Simulation summary

Ca0.75Sr0.25WO4 (space group I41/a), randomly substituted solid solution; r2SCAN; mean Sr–O NN distance: 2.55 Å; mean Ca–O NN distance: 2.47 Å
triclinic V5Ti3MgO16 (space group P1); r2SCAN+U; atomic volume: 10.9 Å³/atom
rhombohedral La2NSe (space group R3m); r2SCAN; optical absorption per unit volume of a small spherical particle in water between 400 and 700 nm: 8.9 μm²/μm³; optical absorption per unit volume of a small spherical particle in water between 700 and 1350 nm: 4.7 μm²/μm³
tetragonal Al8IrY2 (space group P4/mmm); r2SCAN; average net Bader charge per Y atom: 1.30 e; average net Bader charge per Ir atom: -5.16 e; average net Bader charge per Al atom: 0.32 e
monoclinic Ga3CuMg3 (space group C2/m); r2SCAN; zz component of the Cu electric-field-gradient tensor in its principal axis system: 2.51 ×10²¹ V/m²; EFG asymmetry parameter η at the Cu site: 0.47; size of the Cu NMR quadrupolar coupling CQ: 13.4 MHz; highest ν_NQR(Cu): 6.93 MHz
orthorhombic GaBaF5 (space group P212121); r2SCAN; size of the Ga NMR quadrupolar coupling CQ: 18.1 MHz; highest ν_NQR(Ga): 9.10 MHz
In5As3Se3 (space group Pmm2); HSE06 + spin-orbit coupling; intrinsic Saa(600 K): -415 μV/K; intrinsic Saa(900 K): -269 μV/K; Seebeck coefficient Sb of the undoped material at 600 K: -745 μV/K; Seebeck coefficient Sb of the undoped material at 900 K: -508 μV/K; thermopower S (undoped, c direction, 600 K): -666 μV/K; thermopower S (undoped, c direction, 900 K): -455 μV/K
tetragonal IrTaNb2 (space group P42/mmc); r2SCAN; D_calc: 13.62 g/cm^3; avg. NN distance rNN: 2.643 Å; a: 5.129 Å; c lattice constant: 5.181 Å; average nearest-neighbor distance at the 14-coordinate Nb site: 2.992 Å
tetragonal Ni2BiSr5O10 (space group I4/mmm); r2SCAN; distance between the nearest nickel and oxygen atoms: 1.88 Å; distance between the nearest bismuth and oxygen atoms: 2.25 Å; distance between the nearest strontium and oxygen atoms: 2.40 Å
TiRuIr2 (space group P4/mmm); PBEsol; atomic volume: 14.0 Å³/atom
orthorhombic Ni2Sc2Ge (space group Immm), +3% equibiaxial strain in (010); HSE06; lowest zone-center optical phonon frequency (negative if imaginary): 119.0 cm⁻¹
Al2AsP (space group P-4m2), at 300 K; r2SCAN; intragrain lattice thermal conductivity along a for a grain size of 100 nm: 23 W m⁻¹ K⁻¹; lattice thermal conductivity κL of an individual 100 nm crystallite along the b axis: 23 W m⁻¹ K⁻¹; phonon thermal conductivity in the c direction inside one 100 nm grain: 16 W m⁻¹ K⁻¹
Ti4CrC4 (space group I4/m); HSE06; calculated energy band gap: 0.00 eV
rhombohedral Sc3MnCa3Se8 (space group R-3m); r2SCAN; zz component of the Ca electric-field-gradient tensor in its principal axis system: 0.65 ×10²¹ V/m²; EFG asymmetry parameter η at the Ca site: 0.69; size of the Ca NMR quadrupolar coupling CQ: 0.643 MHz; highest ν_NQR(Ca): 0.131 MHz; zz component of the Mn electric-field-gradient tensor in its principal axis system: 0.31 ×10²¹ V/m²; EFG asymmetry parameter η at the Mn site: 0.00
hexagonal Ti5Si3O (space group P63/mcm); r2SCAN; avg. Im ε_inter for λ from 800 to 2500 nm: 34
monoclinic C15H15F3O (space group P21); r2SCAN+rVV10; me* (DOS): 8.8 m0; NC (300 K): 6.5e+20 per cm³; E_CB2 − E_CB1: 0.00 eV; effective mass of a hole (m*h): 16 m0; valence band DOS mass: 17 m0; valence-band effective DOS at 300 K: 1.8e+21 per cm³